Calculated properties

Task: estimate the r2SCANh result for spinel CoCr2O4.
Answer: local spin moment on Co 2.47 μ_B and local spin moment on Cr 2.45 μ_B

Task: estimate the r2SCAN result for Y3Sc3Zn2N2 (R-3m) (1 + 1 superlattice).
Answer: ΔHf -0.99 eV atom⁻¹

Q: What does r2SCAN+rVV10 give for CsUBr6 (R-3, no. 148) (remark: the magnetic order is undecided)?
A: The maximum local magnetic moment is 1.20 μ_B, the net magnetization is 0.00 T and the energy gain of the FM state over the most stable alternative spin configuration is 0.0 meV per magnetic atom.

Q: What does r2SCAN+rVV10 give for Pt5Se4(001) deposited on Pd3B(001)?
A: The W_sep is 1.75 J/m^2, the minimum interfacial distance is 2.15 Å and the Φ(film) − Φ(substrate) is 0.41 eV.

Task: estimate the PBEsol result for InGa3P3Sb (P3m1, no. 156).
Answer: bulk modulus 67 GPa

Q: What does r2SCAN+rVV10 give for PrHoSe3 (Cmcm) (remark: 4f levels left out)?
A: The energy above the convex hull is 0.0 meV atom⁻¹ and the volumetric mass density is 6.77 g/cm³.

Task: estimate the r2SCAN result for Ca2Pd4As3 (I-4m2, no. 119).
Answer: electric field gradient Vzz at Ca 0.54 ×10²¹ V/m², EFG asymmetry parameter η at the Ca site 0.27, modulus of the calcium nuclear quadrupole coupling e²Qq/h 0.537 MHz and max. NQR freq. (Ca) 0.114 MHz

Task: estimate the PET-OMat-S (machine-learned potential) result for Au3AsTe4 (I-42m, no. 121).
Answer: lowest zone-center optical phonon frequency (negative if imaginary) 27.25 cm-1

Q: What does r2SCAN give for Y6PdSe5 (C2/m, no. 12)?
A: The unscreened plasma energy of the conduction electrons is 1.88 eV, the minimum unscreened plasma energy over polarizations is 1.70 eV, the energy of the lowest-lying plasmon is 12.15 eV, the plasmonic quality factor −ε1/ε2 at 633 nm is 0.58, the solar absorptance of an opaque sample is 51 % and the fraction of daylight transmitted by a 10-nm-thick film is 60 %.

Task: estimate the PBEsol result for PbCd2ZnSe4 (P1) (P1 order with 54% unlike pairs).
Answer: cell volume per atom 26.7 Å3/atom

Q: What does r2SCAN+rVV10 give for Cs5Cu3I2Cl6 (Cmcm, no. 63)?
A: The energy above the convex hull is 0.0 meV atom⁻¹, the energy of cohesion is 3.29 eV atom⁻¹, the volumetric mass density is 4.23 g/cm³ and the formation energy per atom including spin-orbit coupling is -1.596 eV atom⁻¹.

Q: What does DD-r2SCANH give for Rb2MoOCl5 (I4mm, no. 107) ((110)-plane biaxial strain: +1%)?
A: The magnetic moment is 0.11 μ_B/atom.

Q: What does r2SCAN give for Sr2GaTaO6 (I4/m, no. 87)?
A: The volumetric mass density is 7.07 g/cm³, the energy relative to competing phases is -35 meV atom⁻¹ and the energy of cohesion is 6.19 eV atom⁻¹.

Q: What does r2SCAN+U give for ZnNiFeF6 (P4_2nm, no. 102)?
A: The maximum phonon frequency is 529 cm-1, the maximum longitudinal phonon frequency at the Gamma point is 527 cm-1, the mean phonon frequency is 269 cm-1, the Debye temperature from the mean phonon frequency is 515 K, the max. phononic bandgap width is 0 cm-1 and the ZPVE is 50.0 meV atom⁻¹.

Task: estimate the vdW-DF3-opt2 result for TaNiGe (Pnma).
Answer: near-Fermi-level density of states (DOS, window half-width ≈ 0.4 eV) 0.555 states/eV per atom

Task: estimate the r2SCAN result for Ti3AlN (Cmcm, no. 63).
Answer: ρλ along the worst axis 50.1 ×10⁻¹⁶ Ω m²

Task: estimate the r2SCAN result for La2MoTe3O12 (Pnma, no. 62).
Answer: energy above the convex hull 0.0 meV atom⁻¹, energy of cohesion 5.20 eV atom⁻¹, volumetric mass density 5.35 g/cm³ and formation energy per atom including spin-orbit coupling -2.169 eV atom⁻¹

Q: What does r2SCAN give for HfWCSi (R3m, no. 160)?
A: The cell length a is 3.244 Å, the c is 18.74 Å, the volumetric mass density is 11.74 g/cm³, the mean nearest-neighbor separation is 2.290 Å, the min. Hf–1NN distance is 2.246 Å and the maximum first-shell bond length around hafnium is 2.246 Å.

Q: What does AM05 give for Ti2WMoCo8 (P3m1, no. 156)?
A: The near-Fermi-level density of states (DOS, window half-width ≈ 0.4 eV) is 1.443 states/eV per atom, the spin polarisation of the electronic states near the Fermi level is -11.92 % and the maximum local spin moment is 0.815 μ_B.

Task: estimate the r2SCAN+rVV10 result for amorphous Y0.76Zr0.17Si0.07Ox (remark: a learned potential made the glass).
Answer: average Z*(O) -2.40 e, average Z*(Si) 3.23 e, average Z*(Y) 3.75 e and average Z*(Zr) 4.74 e

Task: estimate the DSH+SOC result for LuSbO4 (I4_1/a, no. 88).
Answer: theoretical direct band gap 5.646 eV

Task: estimate the r2SCAN result for MgCd3Zn2Se6 (P1, no. 1).
Answer: average distance from Cd to its 4 nearest neighbors 2.649 Å

Task: estimate the r2SCAN shifted to the HSE06 gap result for PbC4N6 (Pnma, no. 62).
Answer: index of refraction along a at a wavelength of 589 nm 2.36, nb(589 nm) 1.70 and refractive index along the c axis at 589 nm 1.93

Task: estimate the HSE06 result for the (001) NaCuF3 surface (P2_1/c, no. 14) (outermost layer Na, subsurface F, from the bulk band edges).
Answer: surface ionisation energy 6.91 eV

Q: What does r2SCAN give for V6Mo2Mn (C2/m, no. 12)?
A: The largest on-site spin moment (sphere-integrated) is 1.69 μ_B.

Task: estimate the PBEsol result for InAl4P3As2 (R3m).
Answer: second-order elastic constant C13 41.53 GPa, second-order elastic constant C33 147.3 GPa, second-order elastic constant C44 34.73 GPa, isotropic Poisson ratio (VRH) 0.278, calculated Vickers hardness (empirical relation) 6.006 GPa and aggregate compressional wave velocity VP 6.117 km s⁻¹

Q: What does r2SCAN give for Ba3SrRu2O9 (C2/c, no. 15)?
A: The magnetic moment is 0.00 μ_B/atom.

Q: What does r2SCAN+U give for CrSiF6 (P-1, no. 2)?
A: The maximum phonon frequency is 894 cm-1, the maximum longitudinal phonon frequency at the Gamma point is 894 cm-1, the mean phonon frequency is 367 cm-1, the Debye temperature from the mean phonon frequency is 705 K, the max. phononic bandgap width is 47 cm-1 and the ZPVE is 68.3 meV atom⁻¹.

Q: What does r2SCAN+rVV10 give for KTlPdBr6 (C2, no. 5)?
A: The energy above the convex hull is 83 meV atom⁻¹, the energy of cohesion is 2.65 eV atom⁻¹, the volumetric mass density is 4.69 g/cm³ and the formation energy per atom including spin-orbit coupling is -0.790 eV atom⁻¹.

Task: estimate the r2SCAN result for MnFeGa2 (P4/mmm, no. 123).
Answer: cell volume per atom 13.4 Å3/atom

Q: What does r2SCAN+U give for double perovskite Sr2NiWO6 (I4/m, no. 87)?
A: The 3d orbital population per Ni atom (occupied states) is 8.2, the mean energy of the filled nickel 3d states measured from the valence band edge is -2.37 eV, the 5d orbital population per W atom (occupied states) is 3.0, the mean energy of the filled tungsten 5d states measured from the valence band edge is -4.41 eV, the 2p orbital population per O atom (occupied states) is 5.1 and the mean energy of the filled oxygen 2p states measured from the valence band edge is -2.40 eV.

Task: estimate the HSE06 result for YbPuGe2O7 (C2, no. 5).
Answer: theoretical minimum direct band gap 1.80 eV